With DFT-PBEsol, we obtain for In2GaAlP4 (Cm) a conventional cell volume of 362.8 Å³ and a number of atoms in the cell of 16. With DFT (r2SCAN), we obtain for TiHf₂Sr₂KON₅ (P4/nmm) a volume of the unit cell of 385.9 Å³ and a number of formula units Z of 2. With DFT-PBEsol, we obtain for ordered Cs₀.₇₅Rb₀.₂₅PbBr₃ (Im-3m) a unit-cell volume of 1617 Å³ and a number of atoms in the cell of 40. With DFT (r2SCAN), we obtain for Au₂Pd (I4/mmm) a conventional cell volume (Z = 2) of 100.2 Å³ and a volume per atom of 16.70 Å³. With r2SCAN+rVV10, we obtain for Na2AuTeI6 (P1) a unit cell volume (10 atoms) of 381.5 Å³ and a volume per atom of 38.15 Å³. With DFT (r2SCAN), we obtain for InNb₃ (Cmmm) a unit cell volume (Z = 2) of 151.1 Å³. With DFT (r2SCAN), we obtain for Sn₅Fe₃La₂ (Pmma) a cell volume V (40 atoms) of 948.8 Å³. Calculations on cubic mercury difluoride with r2SCAN+rVV10 yield a conventional cell volume (12 atoms) of 168.6 Å³. With DFT-PBEsol, we obtain for SiC2N4 (Pn-3m) a unit-cell volume of 298.0 Å³, a number of formula units Z of 2 and a volume per atom of 21.29 Å³. With LAK, we obtain for Ga3AlN3P (P3m1) a cell volume (8 atoms) of 109.1 Å³. With DFT (r2SCAN), we obtain for Ag₃SeF (R3) a conventional cell volume (hexagonal axes, 15 atoms) of 303.3 Å³. Calculations on cobalt triphosphide skutterudite with BLYP yield a unit cell volume (32 atoms) of 489.6 Å³. With DFT-PBEsol, we obtain for cubic potassium iodoplatinate a unit-cell volume of 1351 Å³ and a number of atoms in the cell of 36. With DFT (r2SCAN), we obtain for Al₂Ni₅ (R-3m) a volume of the conventional unit cell (hexagonal axes) of 234.2 Å³, a number of atoms in the cell of 21 and a volume per atom of 11.15 Å³. With DFT (r2SCAN), we obtain for Ag₃NiBa₂Si₂ (P3m1) a volume of the conventional unit cell of 190.9 Å³, a number of atoms in the cell of 8 and a volume per atom of 23.86 Å³. Calculations on Nb5C4N (R-3m) with DFT-PBEsol yield a cell volume (hexagonal axes) of 327.7 Å³ and a number of formula units Z of 3.